According to r²SCAN+U, BaMnP2O7 (P21/c, no. 14) has a bulk modulus B of 61 GPa.